Simulation summary

Within r2SCAN meta-GGA, ScAuGe (F-43m) (at 600 K) is found to have a heat-carrier mean free path (median) of 95 nm, a v_median of heat-carrying phonons of 2.1 km s⁻¹ and a median heat-carrier lifetime of 46 ps.
Within r²SCAN+rVV10, Na3SmBr6 (sodium samarium bromide) (No. 148) (temperature: 300 K) is found to have a heat-carrier mean free path (median) of 10 nm, a v_median of heat-carrying phonons of 1.3 km s⁻¹ and a median heat-carrier lifetime of 6.9 ps.
PSbSr2Zn (No. 36) (temperature: 300 K) was studied in r²SCAN+rVV10, where its heat-carrier mean free path (median) equals 26 nm, its v_median of heat-carrying phonons equals 2.1 km s⁻¹ and its median heat-carrier lifetime equals 12 ps.
Within r2SCAN meta-GGA, In2O5Si (No. 58) (temperature: 600 K) is found to have a heat-carrier mean free path (median) of 26 nm, a v_median of heat-carrying phonons of 2.7 km s⁻¹ and a median heat-carrier lifetime of 8.0 ps.
monoclinic HfMo2O8 (No. 15) (temperature: 300 K) was studied in r2SCAN meta-GGA, where its heat-carrier mean free path (median) equals 15 nm, its v_median of heat-carrying phonons equals 2.6 km s⁻¹ and its median heat-carrier lifetime equals 5.5 ps.
Within r2SCAN meta-GGA, κ-Ga2O3 (Pna21) (at 300 K) is found to have a heat-carrier mean free path (median) of 26 nm, a v_median of heat-carrying phonons of 3.2 km s⁻¹ and a median heat-carrier lifetime of 7.0 ps.
SrLu2O4 (strontium lutetium oxide) (No. 62) (temperature: 600 K) was studied in r2SCAN meta-GGA, where its heat-carrier mean free path (median) equals 14 nm, its v_median of heat-carrying phonons equals 2.6 km s⁻¹ and its median heat-carrier lifetime equals 5.1 ps.
ordered GeTe0.5Se0.5 (No. 160) (temperature: 300 K) was studied in r²SCAN+rVV10, where its heat-carrier mean free path (median) equals 14 nm, its v_median of heat-carrying phonons equals 1.5 km s⁻¹ and its median heat-carrier lifetime equals 8.9 ps.
Ga2S3 (gallium sulfide) (No. 8) (temperature: 300 K) was studied in r²SCAN+rVV10, where its heat-carrier mean free path (median) equals 59 nm, its v_median of heat-carrying phonons equals 2.2 km s⁻¹ and its median heat-carrier lifetime equals 24 ps.
In2Li2S6Si (No. 9) (temperature: 300 K) was studied in r2SCAN meta-GGA, where its heat-carrier mean free path (median) equals 64 nm, its v_median of heat-carrying phonons equals 2.2 km s⁻¹ and its median heat-carrier lifetime equals 23 ps.
Within r2SCAN meta-GGA, In2Ga4O9 (indium gallium oxide) (No. 165) (temperature: 300 K) is found to have a heat-carrier mean free path (median) of 43 nm, a v_median of heat-carrying phonons of 3.3 km s⁻¹ and a median heat-carrier lifetime of 11 ps.
Within r²SCAN+rVV10, P2Se6Te (No. 146) (temperature: 300 K) is found to have a heat-carrier mean free path (median) of 17 nm, a v_median of heat-carrying phonons of 1.5 km s⁻¹ and a median heat-carrier lifetime of 10 ps.
Within r2SCAN meta-GGA, Al2O3 (aluminum oxide) (No. 60) (temperature: 300 K) is found to have a heat-carrier mean free path (median) of 30 nm, a v_median of heat-carrying phonons of 5.9 km s⁻¹ and a median heat-carrier lifetime of 4.7 ps.
Within r²SCAN+rVV10, Cs2Hg3Ge2S8 (P-1) (at 300 K) is found to have a heat-carrier mean free path (median) of 12 nm, a v_median of heat-carrying phonons of 1.3 km s⁻¹ and a median heat-carrier lifetime of 9.0 ps.
Within r2SCAN meta-GGA, Hf5Ge4 (hafnium germanide) (No. 62) (temperature: 600 K) is found to have a heat-carrier mean free path (median) of 27 nm, a v_median of heat-carrying phonons of 2.5 km s⁻¹ and a median heat-carrier lifetime of 9.5 ps.
alpha-Ta5Si3 (I4/mcm) (at 600 K) was studied in r2SCAN meta-GGA, where its heat-carrier mean free path (median) equals 74 nm, its v_median of heat-carrying phonons equals 2.7 km s⁻¹ and its median heat-carrier lifetime equals 35 ps.
Mo2C (molybdenum carbide) (No. 162) (temperature: 600 K) was studied in r2SCAN meta-GGA, where its heat-carrier mean free path (median) equals 24 nm, its v_median of heat-carrying phonons equals 2.9 km s⁻¹ and its median heat-carrier lifetime equals 9.4 ps.
Within r2SCAN meta-GGA, zircon-type ScVO4 (I41/amd) (at 300 K) is found to have a heat-carrier mean free path (median) of 3.2 nm, a v_median of heat-carrying phonons of 3.0 km s⁻¹ and a median heat-carrier lifetime of 1.1 ps.
Within r²SCAN+U, FePdPt2O6 (iron palladium platinum oxide) (No. 65) (temperature: 600 K) is found to have a heat-carrier mean free path (median) of 49 nm, a v_median of heat-carrying phonons of 3.1 km s⁻¹ and a median heat-carrier lifetime of 12 ps.
Within r²SCAN+rVV10, beta-Ge2Hg3K2S8 (temperature: 300 K) is found to have a heat-carrier mean free path (median) of 21 nm, a v_median of heat-carrying phonons of 1.4 km s⁻¹ and a median heat-carrier lifetime of 16 ps.
Sr3Ga2N4 (strontium gallium nitride) (No. 52) (temperature: 300 K) was studied in r2SCAN meta-GGA, where its heat-carrier mean free path (median) equals 20 nm, its v_median of heat-carrying phonons equals 2.6 km s⁻¹ and its median heat-carrier lifetime equals 7.6 ps.
Sr3Fe2O5 (strontium iron oxide) (No. 71) (temperature: 300 K) was studied in r²SCAN+U, where its heat-carrier mean free path (median) equals 21 nm, its v_median of heat-carrying phonons equals 3.3 km s⁻¹ and its median heat-carrier lifetime equals 5.7 ps.
Cs6AlSb3 (cesium aluminum antimonide) (No. 11) (temperature: 300 K) was studied in r²SCAN+rVV10, where its heat-carrier mean free path (median) equals 13 nm, its v_median of heat-carrying phonons equals 1.2 km s⁻¹ and its median heat-carrier lifetime equals 9.4 ps.
Ba3LaInSe6 (R-3c) (at 300 K) was studied in r²SCAN+rVV10, where its heat-carrier mean free path (median) equals 16 nm, its v_median of heat-carrying phonons equals 1.9 km s⁻¹ and its median heat-carrier lifetime equals 8.8 ps.
Within r²SCAN+U, CoO4Sb2 (No. 84) (temperature: 600 K) is found to have a heat-carrier mean free path (median) of 4.8 nm, a v_median of heat-carrying phonons of 1.8 km s⁻¹ and a median heat-carrier lifetime of 2.8 ps.
Cu3NbS2Te2 (No. 35) (temperature: 300 K) was studied in r2SCAN meta-GGA, where its heat-carrier mean free path (median) equals 77 nm, its v_median of heat-carrying phonons equals 1.9 km s⁻¹ and its median heat-carrier lifetime equals 40 ps.
Al2S4Te (No. 87) (temperature: 300 K) was studied in r2SCAN meta-GGA, where its heat-carrier mean free path (median) equals 56 nm, its v_median of heat-carrying phonons equals 2.5 km s⁻¹ and its median heat-carrier lifetime equals 22 ps.
Within r²SCAN+rVV10, In2MnSSe3 (No. 1) (temperature: 600 K) is found to have a heat-carrier mean free path (median) of 35 nm, a v_median of heat-carrying phonons of 1.9 km s⁻¹ and a median heat-carrier lifetime of 16 ps.
PtVO4 (platinum vanadium oxide) (No. 109) (temperature: 600 K) was studied in r2SCAN meta-GGA, where its heat-carrier mean free path (median) equals 32 nm, its v_median of heat-carrying phonons equals 3.6 km s⁻¹ and its median heat-carrier lifetime equals 7.2 ps.
Within r2SCAN meta-GGA, Mn2ZrS4 (manganese zirconium sulfide) (No. 91) (temperature: 300 K) is found to have a heat-carrier mean free path (median) of 92 nm, a v_median of heat-carrying phonons of 2.7 km s⁻¹ and a median heat-carrier lifetime of 25 ps.
Within r2SCAN meta-GGA, half-Heusler FeTeZr (temperature: 300 K) is found to have a heat-carrier mean free path (median) of 40 nm, a v_median of heat-carrying phonons of 3.1 km s⁻¹ and a median heat-carrier lifetime of 12 ps.
CuPSe (Pnma) (at 300 K) was studied in r2SCAN meta-GGA, where its heat-carrier mean free path (median) equals 56 nm, its v_median of heat-carrying phonons equals 2.3 km s⁻¹ and its median heat-carrier lifetime equals 19 ps.